Computed values

Task: estimate the r2SCAN+SOC result for hole carriers in Ba3Bi2O6 (space group I4/mmm, No. 139) (remark: The undoped crystal's own electrons and holes change the coefficient by 10 μV/K or more up to 10¹⁸ per cm³ at 600 K and up to 10¹⁹ at 900 K, and the second set's often at heavier doping and lower temperature too. Those values hang on the gap, and on giving electrons and holes the same relaxation time. r2SCAN usually makes a gap too narrow. HSE06 gives these bands a gap of 1.00 eV).
Answer: absolute Seebeck coefficient S(T = 300 K) at doping level N = 1e+18 cm⁻³ 441 μV/K, absolute Seebeck coefficient S(T = 300 K) at doping level N = 1e+19 cm⁻³ 243 μV/K and absolute Seebeck coefficient S(T = 300 K) at doping level N = 1e+20 cm⁻³ 63 μV/K

Task: estimate the r2SCAN+rVV10 result for RbNa2P (space group Pmmn, No. 59).
Answer: density ρ 2.30 g cm⁻³, energy relative to the most stable decomposition products 13 meV/atom and cohesive energy 2.07 eV per atom

Task: estimate the r2SCAN shifted to the HSE06 gap result for BiHfNbO6 (space group P42nm, No. 102).
Answer: direct absorption edge (α = 1 μm⁻¹) 3.62 eV, calculated absorption onset relative to the band gap 0.15 eV, direct absorption edge (α = 10 μm⁻¹) 3.72 eV, direct optical absorption coefficient α at λ = 589 nm 0.00 per μm and photovoltaic efficiency limit of a 0.5 μm film from direct optical transitions 0.9 %

Task: estimate the r2SCAN with HSE06 band edges result for indium replacing germanium in ordered Ge0.3125Si0.6875 (space group P1, No. 1) (lattice site 1a (0.49 0.43 0.69), growth environment most favourable for its incorporation).
Answer: charge-state 0 formation energy (EF at the VB maximum) 1.39 eV and charge-state -1 formation energy (EF at the VB maximum) 1.42 eV

Task: estimate the r2SCAN result for RaSiO3 (space group R-3m).
Answer: cell volume per atom 12.6 Å^3/atom

Task: estimate the r2SCAN result for RbAg2PS4 (space group I-42m, No. 121).
Answer: effective mass of holes in the a–b plane 0.67 m_0 and c-axis hole effective mass 0.65 m_0

Q: What does PBEsol give for WFeIrRh (space group I-4m2, No. 119)?
A: The lowest ω_opt(Γ) (< 0 if imaginary) is 143.2 cm⁻¹.

Task: estimate the r2SCAN result for wolframite-type InNbO4 (T/K = 300).
Answer: lattice contribution to the thermal conductivity 9.8 W/(m K), isotopically pure lattice thermal conductivity 9.8 W/(m K), lattice thermal conductivity κL for 100 nm grains 6.3 W/(m K), lattice contribution to the thermal diffusivity 3.7 mm²/s, ρc_v 2.61 MJ/(m³ K) and heat-capacity-weighted anharmonic phonon linewidth as a percentage of frequency 1.7